| formula | symmetry | system | theory | remark | result |
|---|---|---|---|---|---|
| LaCuC2 | Cmcm | - | DFT-r2SCAN | - | DOS near EF (about ±0.2 eV) 0.203 states/eV per atom |
| NbW2Ge2Si4 | Fmm2 | -1.5% strain applied along the [010] axis | DFT-r2SCAN | - | DOS near EF (about ±0.2 eV) 0.270 states/eV per atom; total energy per atom referenced to zero strain 4.550 meV per atom; uniaxial stress σ (positive in tension) -6.959 GPa |
| Al4NP2Bi | Pmm2 | - | N12 | doubtful: it relaxed to a cell whose proportions differ from the given one's by over 8% | DOS near EF (about ±0.2 eV) 0.305 states/eV per atom |
| Al4NP2Sb | Pm | on the lattice of Ga4NP2Sb | DFT-HSE06 | - | DOS near EF (about ±0.2 eV) 0.074 states/eV per atom |
| HgSnSTe | P2/m | - | DFT-PBEsol | - | DOS near EF (about ±0.2 eV) 0.295 states/eV per atom |
| Y3NiIn5 | - | film with its surfaces parallel to the (10-10) planes, thickness: approx. 13 Å, indexing: ordered cell, substitution: Ga for outermost In | DFT (LDA) | - | DOS near EF (about ±0.2 eV) 0.561 states/eV per atom |
| V2Fe | P-3m1 | - | DFT-PBEsol | - | DOS near EF (about ±0.2 eV) 0.593 states/eV per atom; GH 103.7 GPa; Young's modulus (Voigt–Reuss–Hill average) 272.2 GPa; single-crystal elastic constant C11 373.6 GPa; single-crystal elastic constant C12 164.0 GPa; single-crystal elastic constant C13 190.0 GPa |
| 3R-NbSe2 | - | - | rVV10 | - | DOS near EF (about ±0.2 eV) 0.994 states/eV per atom; average vF 2.237 10⁵ m/s |
| K4PdP2 | R-3m | - | rSCAN | - | DOS near EF (about ±0.2 eV) 0.920 states/eV per atom |
| SnHfMoS6 | P3m1 | under an applied pressure of 6 GPa | OFR2 | - | DOS near EF (about ±0.2 eV) 0.198 states/eV per atom |
| Hf2Zr2Al3 | P6/mmm | - | DFT-PBEsol | - | DOS near EF (about ±0.2 eV) 0.532 states/eV per atom; GH 83.75 GPa; Young's modulus (Voigt–Reuss–Hill average) 202.6 GPa; single-crystal elastic constant C11 236.6 GPa; single-crystal elastic constant C12 47.73 GPa; single-crystal elastic constant C13 63.20 GPa |
| Sr2IrGe | Amm2 | - | OFR2 | - | DOS near EF (about ±0.2 eV) 0.539 states/eV per atom; average vF 3.943 10⁵ m/s |
| Ir4Cd4AlB | C2/m | - | DFT-PBEsol | - | DOS near EF (about ±0.2 eV) 0.395 states/eV per atom; GH 56.93 GPa; Young's modulus (Voigt–Reuss–Hill average) 152.8 GPa; isotropic Poisson ratio (VRH) 0.342; aggregate compressional wave velocity VP 4.296 km s⁻¹; polycrystalline transverse sound velocity 2.106 km s⁻¹ |
| KCrOsO6 | P312 | - | DFT (LDA) | - | DOS near EF (about ±0.2 eV) 0.571 states/eV per atom; electron spin polarization in an energy window around EF 11.38 %; maximum spin magnetic moment on a single atom 1.613 μ_B |
| TiWMoCo5 | Amm2 | - | DFT-r2SCAN | - | DOS near EF (about ±0.2 eV) 0.819 states/eV per atom; electron spin polarization in an energy window around EF -11.45 %; maximum spin magnetic moment on a single atom 1.613 μ_B |
| MgZnIn | P-6m2 | (11-20) slab, film thickness 9.3 Å | DFT (LDA) | doubtful | DOS near EF (about ±0.2 eV) 0.470 states/eV per atom |